Simulation summary

orthorhombic magnesium zinc tin oxide MgZnSnO₄ [Imma]
functional: HSE06
complexity factor of the electrons in HSE06: 1
electron mass in HSE06, in the lightest direction: 0.29 mₑ
electron mass in HSE06, in the heaviest direction: 0.30 mₑ
assured complexity factor of the electrons in HSE06: 1
assured density-of-states mass of the electrons in HSE06: 0.29 mₑ
least vertical distance from the electrons' band to the next, near its edge, in HSE06, up to 5 eV: 3.04 eV